Calculated properties

compound; space group; functional; result
GdAg2Si2; I4/mmm, no. 139; PBEsol; "cell volume 180.3 Å³; number of atoms in the cell 10; volume per atom 18.03 Å³"
coesite (silica); -; rigid-ion Morse (force field); "cell volume 554.6 Å³; number of formula units Z 16"
CuInGeTe3Se; P1; PBEsol; cell volume (Z = 1) 199.1 Å³
CuAg3P4Se4; Pm, no. 6; PET-OMat-S (machine-learned potential); "cell volume 269.8 Å³; number of atoms in the cell 12; volume per atom 22.48 Å³"
CsTaS4; Cmcm, no. 63; r2SCAN+rVV10; "cell volume (Z = 4) 660.5 Å³; volume per atom 27.52 Å³"
ordered Rb0.5K0.5NbO3; P4/mmm, no. 123; PBEsol; "cell volume (10 atoms) 128.6 Å³; volume per atom 12.86 Å³"
Au4AgIn; C2/m, no. 12; PBEsol; "cell volume 210.5 Å³; number of formula units Z 2"
alpha-PbO2-type tin dioxide; Pbcn, no. 60; SevenNet-l3i5 (machine-learned potential); "cell volume 148.6 Å³; number of atoms in the cell 12"
defect chalcopyrite HgGa2S4; I-4; r²SCAN; "cell volume 320.2 Å³; number of formula units Z 2"
ZrWN2; Pnma, no. 62; r²SCAN; cell volume (16 atoms) 177.0 Å³
palmierite-type barium orthovanadate; -; AM05; "cell volume (hexagonal axes, 39 atoms) 612.4 Å³; volume per atom 15.70 Å³"
TiTaPdPt; P4mm; r²SCAN; cell volume (Z = 1) 64.36 Å³
Hf3N2O3; Cmcm; MACE-MPA-0 (machine-learned potential); "cell volume 453.2 Å³; number of atoms in the cell 32; volume per atom 14.16 Å³"
AuNi2InSn4; P-3m1, no. 164; r²SCAN; "cell volume 165.4 Å³; number of atoms in the cell 8; volume per atom 20.68 Å³"
Ru2CuAl; P4/mmm, no. 123; LDA; "cell volume 49.82 Å³; number of formula units Z 1"
Ti2BCl2; R-3m, no. 166; r²SCAN; "cell volume (hexagonal axes) 251.7 Å³; number of atoms in the cell 15"